First-principles data

Formula & Space group & Method & Static k value \\
\hline
Bi1 Cr1 F1 O4 & C2/m & r²SCAN & 22 \\
Al1 Cu1 Mg2 S4 & Pmn21 & r²SCAN & 7 \\